Simulation summary

With DFT (r2SCAN), we obtain for PbPuO4 in Pbcm a hole effective mass along c of 4.4 m_0, an effective hole mass parallel to a of 27 m_0 and an effective mass of holes in the b direction of 28 m_0.
Calculations on Sc2HfNi4Ge4 in Immm with DFT (r2SCAN) yield an EFG Vzz (Sc) of -1.04 ×10²¹ V/m², an EFG asymmetry parameter η at the Sc site of 0.81, an unsigned quadrupole coupling constant (QCC) of Sc of 5.55 MHz, a highest NQR transition frequency for Sc of 1.10 MHz, an EFG Vzz (Hf) of 1.81 ×10²¹ V/m² and an EFG asymmetry parameter η at the Hf site of 0.64.
Calculations on glassy arsenic-tellurium-selenium (39 at.% As, 9 at.% Te and 52 at.% Se) with r2SCAN+rVV10 (remark: a learned potential made the glass; its conductivities tend to be high) yield an amorphous limit of thermal conductivity (Cahill–Pohl) at 300 K of 0.27 W/(m·K), a high-temperature minimum thermal conductivity (Cahill model) of 0.27 W/(m·K), a speed of sound (longitudinal) of 2.24 km/s and a shear sound velocity of 1.19 km/s.
Calculations on ZrNiCd in Cmcm with DFT (r2SCAN) yield an electronic DOS at the Fermi energy of 0.39 per eV per atom.
Calculations on Au2CuSn in R3m with HSE03 yield a D(E) averaged from about 0.2 eV below to about 0.2 eV above EF of 0.280 states/eV per atom and an average Fermi velocity of 11.70 10⁵ m/s.
With DFT (r2SCAN), we obtain for the (001) surface of Mg3Pd4Ga in I4/mmm (ending in half a plane of MgGa over 2 Pd) a direction-averaged surface stress (tensile positive) of 1.7 N/m.
With DFT (r2SCAN), we obtain for Y2PdZn3Al4 in P-4m2 an average interband dielectric loss factor ε″ over the 800–2500 nm band of 28.
Calculations on interstitial Hf in Hf2ON2 in I4/mmm (in the growth that favours it most) with r2SCAN with HSE06 band edges (remark: further charges may be stable) yield a ΔHf (EF = E_VBM + Eg/2) of 3.04 eV.
With DFT (r2SCAN), we obtain for Y2NiSb in Amm2 a volume of 24 Å³ per atom.
With r2SCAN+U shifted to the HSE06 gap, we obtain for mullite-type Bi2Fe4O9 a refractive index n (λ → ∞) of 2.18, an electronic dielectric constant of 4.75, a n at 589 nm of 2.27, a Δn (long-wavelength limit) of 0.050, a birefringence Δn at 589 nm of 0.057 and a νd of 17.
Calculations on BeCdSi2As4 in I-4 with r2SCAN with spin–orbit coupling yield an undoped electrical conductivity over relaxation time along the a axis at 900 K of 0.0024 ×10¹⁸ per Ω m s and a conductivity-to-relaxation-time ratio (undoped, c direction, 900 K) of 0.0022 ×10¹⁸ per Ω m s.
Calculations on HfPd2Zn3 in P4mm with DFT (r2SCAN) yield an interband part of Im ε(ω) at a photon energy of 0.5 eV of 119, an interband part of Im ε(ω) at a photon energy of 0.75 eV of 58, an interband part of Im ε(ω) at a photon energy of 1 eV of 41, an interband part of Im ε(ω) at a photon energy of 1.25 eV of 29, an interband part of Im ε(ω) at a photon energy of 1.5 eV of 18 and an interband part of Im ε(ω) at a photon energy of 2 eV of 12.
With r2SCAN+rVV10, we obtain for C14H8Br2 in P2_1 an electron effective mass along the b axis of 2.7 m_0 and an a-axis electron effective mass of 7.9 m_0.
Calculations on TiW in Amm2 with DFT (r2SCAN) yield a formation energy per atom of 0.0 eV/atom.
With DFT (r2SCAN), we obtain for La5Sn in Cmmm an electronic DOS at the Fermi energy of 1.22 per eV per atom.
Calculations on Er on Ba's site in BaZrF6 in Cmme (in the growth that favours it most) with r2SCAN with HSE06 band edges (remark: further charges may be stable) yield a ΔHf (EF = E_VBM + Eg/2) of -0.96 eV.
Calculations on K3TcO4 in Pmn2_1 with DFT (r2SCAN) yield a volume of 19 Å³ per atom.
Calculations on HfZrCu4Al2 in P-6m2 with DFT (r2SCAN) yield a bulk modulus B of 143 GPa.
With r2SCAN+rVV10, we obtain for Tl2TmNpSe4 in P2/m a shortest Tm–Se distance of 2.83 Å, a shortest Np–Se distance of 2.92 Å and a shortest Tl–Se distance of 3.26 Å.
Calculations on MgGaAlTe3Se in P1 with r2SCAN+rVV10 yield a theoretical direct gap Eg^dir of 2.16 eV and a bandgap calculated with spin–orbit coupling (SOC) of 1.73 eV.
With DFT (r2SCAN), we obtain for Nb2Pd3Cu in P4/mmm an average net Bader charge per Nb atom of 0.97 e, an average net Bader charge per Pd atom of -0.71 e and an average net Bader charge per Cu atom of 0.18 e.
Calculations on InGa3Sb3As in Pmm2 (-0.75% uniaxial strain along [100]) with DFT (PBEsol) yield a softest optical mode frequency at q = 0 (negative if unstable) of 37.64 cm⁻¹.
Calculations on SrHg2Cl6 in C2/m with r2SCAN+rVV10 yield a theoretical bandgap in the monolayer limit of 2.67 eV and a theoretical monolayer bandgap with SOC of 2.64 eV.
Calculations on WCo4Al3 in I4/mmm (on the lattice of WRu4Al3) with DFT (r2SCAN) yield a D(E) averaged from about 0.2 eV below to about 0.2 eV above EF of 0.334 states/eV per atom, a spin polarization near EF of 51.95 % and a largest local magnetic moment (spin contribution) of 1.009 Bohr magnetons.